Calculated properties

BaP₂Si₂ in P4₂mc, carbon replacing phosphorus (C_{P}), growth conditions giving the lowest defect formation energy; r2SCAN with HSE06 band edges; formation energy ΔEf with the Fermi level at the center of the bandgap: 2.50 eV
Lu3Al5O12 in Ia-3d, Si on Al's site, site 24d at 0.38 0 0.25, in the growth that favours it most; r2SCAN with HSE06 band edges (remark: further charges may be stable); formation energy ΔEf with the Fermi level at the center of the bandgap: -1.09 eV
CdI2-type zirconium diselenide, zirconium vacancy defect (Vac_{Zr}), growth conditions giving the lowest defect formation energy; r2SCAN+rVV10 with HSE06 band edges; formation energy ΔEf with the Fermi level at the center of the bandgap: 2.55 eV
F₆InY in Fm3̄m, sulfur replacing fluorine (S_{F}), growth conditions giving the lowest defect formation energy; r2SCAN with HSE06 band edges (remark: further charges may be stable); formation energy ΔEf with the Fermi level at the center of the bandgap: 2.16 eV
chalcopyrite CuGaSe2 in I-42d, interstitial Cu, in the growth that favours it most; r2SCAN with HSE06 band edges; formation energy ΔEf with the Fermi level at the center of the bandgap: 1.41 eV
ordered AlSb₀.₅As₀.₅ in P4̄m2, aluminum vacancy defect (Vac_{Al}), growth conditions giving the lowest defect formation energy; r2SCAN+rVV10 with HSE06 band edges (remark: further charges may be stable); formation energy ΔEf with the Fermi level at the center of the bandgap: 2.28 eV
MgS in F-43m, Li on Mg's site, in the growth that favours it most; r2SCAN with HSE06 band edges; formation energy ΔEf with the Fermi level at the center of the bandgap: 0.36 eV
Ga₄In₁₂Ir₂O₁₅ in Pnn2, gallium vacancy defect (Vac_{Ga}), Wyckoff position 4c at (0.22, 0.75, 0.49), growth conditions giving the defect its lowest formation energy; r2SCAN with HSE06 band edges (remark: further charges may be stable; By its imaginary polar vibration the perfect crystal would distort at 0 K, and these numbers are for the undistorted form); formation energy ΔEf with the Fermi level at the center of the bandgap: 3.37 eV
CuSScSe₂Sr in Cmcm, lithium replacing strontium (Li_{Sr}), growth conditions giving the lowest defect formation energy; r2SCAN with HSE06 band edges; formation energy ΔEf with the Fermi level at the center of the bandgap: 0.23 eV
B₂CS in I4̄2d, sulfur antisite on the boron site (S_{B}), growth conditions giving the lowest defect formation energy; r2SCAN with HSE06 band edges; formation energy ΔEf with the Fermi level at the center of the bandgap: 6.41 eV
GaLa₂N₃ in C2/c, magnesium replacing lanthanum (Mg_{La}), Wyckoff position 8f (0.24, 0.21, 0.85), chemical potentials set by the host's decomposition products; r2SCAN with HSE06 band edges; formation energy ΔEf with the Fermi level at the center of the bandgap: 1.67 eV
ordered Sr₀.₈Ca₀.₂O in I4/m, promethium replacing calcium (Pm_{Ca}), growth conditions giving the lowest defect formation energy; r2SCAN with HSE06 band edges (remark: further charges may be stable); formation energy ΔEf with the Fermi level at the center of the bandgap: -1.86 eV
Cs(NH3)NH2 in Pnma, interstitial H, in equilibrium with the phases into which the crystal would decompose; r2SCAN with HSE06 band edges; formation energy ΔEf with the Fermi level at the center of the bandgap: -0.11 eV
ordered Cd₀.₇₅Zn₀.₂₅Te in I4̄2m, tellurium vacancy defect (Vac_{Te}), growth conditions giving the lowest defect formation energy; r2SCAN+rVV10 with HSE06 band edges; formation energy ΔEf with the Fermi level at the center of the bandgap: 1.72 eV
ordered AgBSe₀.₅S₁.₅ in C2, selenium antisite on the sulfur site (Se_{S}), 2b site (0, 0.3, 0.5), under growth conditions most favorable to the defect; r2SCAN with HSE06 band edges; formation energy ΔEf with the Fermi level at the center of the bandgap: -0.05 eV
PbSnTe₂ in R3m, native tellurium interstitial (Teᵢ), growth conditions giving the lowest defect formation energy; r2SCAN+rVV10 with HSE06 band edges (remark: further charges may be stable); formation energy ΔEf with the Fermi level at the center of the bandgap: 0.90 eV
CdCu₂S₂SnTe₂ in Fmm2, interstitial hydrogen (Hᵢ), growth conditions giving the lowest defect formation energy; r2SCAN+rVV10 with HSE06 band edges (remark: further charges may be stable); formation energy ΔEf with the Fermi level at the center of the bandgap: 1.29 eV
KP₃Zn₄ in R3̄m, phosphorus vacancy defect (Vac_{P}), Wyckoff position 6c at (0, 0, 0.27), growth conditions giving the defect its lowest formation energy; r2SCAN with HSE06 band edges (remark: further charges may be stable); formation energy ΔEf with the Fermi level at the center of the bandgap: 1.25 eV
Bi₂ClErO₄ in P4/mmm, chlorine antisite on the oxygen site (Cl_{O}), growth conditions giving the lowest defect formation energy; r2SCAN with HSE06 band edges (remark: further charges may be stable); formation energy ΔEf with the Fermi level at the center of the bandgap: 1.25 eV
BaNb2V2O11 in R-3m, O vacancy, site 9d at 0.5 0 0.5, in the growth that favours it most; r2SCAN with HSE06 band edges (remark: further charges may be stable; By its imaginary polar vibration the perfect crystal would distort at 0 K, and these numbers are for the undistorted form); formation energy ΔEf with the Fermi level at the center of the bandgap: -0.98 eV
GeTe₄Y₄ in C2/m, tellurium antisite on the germanium site (Te_{Ge}), growth conditions giving the lowest defect formation energy; r2SCAN+rVV10 with HSE06 band edges (remark: further charges may be stable; Its formation energy is below zero at every Fermi level, so either the crystal takes up this defect in bulk, or a competing phase that would limit it isn't listed); formation energy ΔEf with the Fermi level at the center of the bandgap: -0.53 eV
monoclinic fergusonite lutetium niobate, lutetium vacancy defect (Vac_{Lu}), growth conditions giving the lowest defect formation energy; r2SCAN with HSE06 band edges (remark: further charges may be stable); formation energy ΔEf with the Fermi level at the center of the bandgap: 2.21 eV
BO₃PSr₃ in P6₃/mmc, oxygen antisite on the phosphorus site (O_{P}), growth conditions giving the lowest defect formation energy; r2SCAN with HSE06 band edges; formation energy ΔEf with the Fermi level at the center of the bandgap: 2.15 eV
Ca₄N₄Ti in P1̄, titanium antisite on the calcium site (Ti_{Ca}), 2i site at (0.26, 0.77, 0.52), under the growth conditions most favorable for the defect; r2SCAN with HSE06 band edges (remark: further charges may be stable); formation energy ΔEf with the Fermi level at the center of the bandgap: -0.65 eV
In₂Se₄Te in I4/m, nitrogen replacing selenium (N_{Se}), growth conditions giving the lowest defect formation energy; r2SCAN+rVV10 with HSE06 band edges; formation energy ΔEf with the Fermi level at the center of the bandgap: 3.34 eV
Ho₃PrS₆ in P2₁/m, fluorine replacing sulfur (F_{S}), site 2e, (x, y, z) = (0.48, 0.25, 0.11), μ limit with the lowest defect E_form; r2SCAN with HSE06 band edges (remark: further charges may be stable); formation energy ΔEf with the Fermi level at the center of the bandgap: -0.36 eV
barium zinc pyrophosphate in P1̄, barium vacancy defect (Vac_{Ba}), growth conditions giving the lowest defect formation energy; r2SCAN with HSE06 band edges (remark: further charges may be stable); formation energy ΔEf with the Fermi level at the center of the bandgap: 0.29 eV
Pd3P2S8 in P-3m1, interstitial H, in the growth that favours it most; r2SCAN+rVV10 with HSE06 band edges (remark: further charges may be stable); formation energy ΔEf with the Fermi level at the center of the bandgap: 1.22 eV
CdCON₂H₄Cl₂ in P1̄, silicon replacing nitrogen (Si_{N}), 2i, frac. coords. 0.23 0.84 0.42, atomic μ fixed by the host's decomposition phases; r2SCAN+rVV10 with HSE06 band edges; formation energy ΔEf with the Fermi level at the center of the bandgap: 7.65 eV
AgLaOTe in P4/nmm, interstitial hydrogen (Hᵢ), growth conditions giving the lowest defect formation energy; r2SCAN with HSE06 band edges (remark: further charges may be stable); formation energy ΔEf with the Fermi level at the center of the bandgap: 1.93 eV
In₂Se₄Sr in Fddd, strontium vacancy defect (Vac_{Sr}), 8b site (0.12, 0.12, 0.62), under growth conditions most favorable to the defect; r2SCAN+rVV10 with HSE06 band edges; formation energy ΔEf with the Fermi level at the center of the bandgap: 1.18 eV
chalcopyrite copper gallium telluride in I4̄2d, tellurium antisite on the gallium site (Te_{Ga}), growth conditions giving the lowest defect formation energy; r2SCAN+rVV10 with HSE06 band edges; formation energy ΔEf with the Fermi level at the center of the bandgap: 1.61 eV